{"formula": "C1 N1 Nb1 Ta1", "sg": "Cm", "xc": "optB88-vdW", "volume of the unit cell [Å³]": 90.36, "number of atoms in the cell": 8}